andalusite-type Al2GeO5 by r2SCAN → total magnetic moment 0.00 μB per formula unit
Ag2MnSiS4 (space group I-4, No. 82) by r2SCAN → total magnetic moment 0.00 μB per formula unit
L21 Ru2VGe by r²SCAN+rVV10 → total magnetic moment 1.0 μB per formula unit
Sr4Al6WO16 (space group I-4) by r2SCAN → total magnetic moment 0.00 μB per formula unit
LiCrGe (space group F-43m, No. 216) by PBE → total magnetic moment 3.0 μB per formula unit
Mn2SiO4 (space group Pnma) by r²SCAN+U → total magnetic moment 0.00 μB per formula unit
LiNi8Ga3O16 (space group C2, No. 5) by r2SCAN (remark: the magnetic order is undecided) → total magnetic moment 10.00 μB per formula unit
C15 LaRu2 (space group Fd-3m) by PBE → total magnetic moment 0.00 μB per formula unit
Mg3Ta2O8 (space group C2/c, No. 15) by r2SCAN → total magnetic moment 0.00 μB per formula unit
Co3Ag2Al (space group C2/m, No. 12) by r2SCAN (remark: another spin order may be lower) → total magnetic moment 5.39 μB per formula unit
ZrNbMn4 (space group P-3m1, No. 164) by MS1 (remark: doubtful; another spin order may be lower) → total magnetic moment 7.32 μB per formula unit
Co2Nb4MoSe12 (space group C2/m, No. 12) by r²SCAN+rVV10 → total magnetic moment 0.00 μB per formula unit
B32AsN31 (space group Imm2) by HSE06+D3 → total magnetic moment 0.00 μB per formula unit
Fe2SnF6 (space group C2/m) by PBEsol (remark: another spin order may be lower) → total magnetic moment 8.00 μB per formula unit
FeB-type manganese monoboride (space group Pnma, No. 62) by TM → total magnetic moment 1.85 μB per formula unit
CaC2-type gadolinium dicarbide by vdW-DF2 (remark: in its own antiferromagnetic order) → total magnetic moment 0.00 μB per formula unit
Na3TaS4 (sodium tetrathiotantalate) (space group R3c, No. 161) by PBE → total magnetic moment 0.00 μB per formula unit
Li3LaBi2 (space group P-3m1, No. 164) by r2SCAN → total magnetic moment 0.00 μB per formula unit
Th4Ru7Sb6 (space group Im-3m) by r²SCAN+rVV10 → total magnetic moment 0.00 μB per formula unit
CrBr3 (chromium tribromide) (space group R-3, No. 148) by PBEsol → total magnetic moment 3.0 μB per formula unit
CaSnSe2 (space group R-3m, No. 166) by HSE06 → total magnetic moment 0.00 μB per formula unit
Tl2Ni3CoS6 (space group P-3m1, No. 164) by r2SCAN → total magnetic moment 0.00 μB per formula unit
Sr2InAlO5 (space group I4/mmm, No. 139) by r2SCAN → total magnetic moment 0.00 μB per formula unit
GdSc2InO6 (space group P-3m1, No. 164) by r2SCAN (remark: another spin order may be lower) → total magnetic moment 7.0 μB per formula unit
PtGe3O8 (space group C2/c) by r2SCAN → total magnetic moment 0.00 μB per formula unit
CsTi3Bi5 (space group P6/mmm) by BLYP → total magnetic moment 0.00 μB per formula unit
Ti3VFe2P3 (space group Amm2, No. 38) by PBE → total magnetic moment 0.00 μB per formula unit
Sc9Sb3N8 (space group P3m1, No. 156) by r2SCAN → total magnetic moment 0.00 μB per formula unit
Ba2FeCrO5 (space group Pmma, No. 51) by r²SCAN+U → total magnetic moment 0.00 μB per formula unit
CsSr5N10 (space group P4/mmm, No. 123) by r²SCAN+rVV10 → total magnetic moment 1.16 μB per formula unit
Ni2SiP (space group Pnma, No. 62) by r2SCAN → total magnetic moment 0.00 μB per formula unit
RhNi3 (space group I4/mmm, No. 139) by r²SCAN+rVV10 → total magnetic moment 3.31 μB per formula unit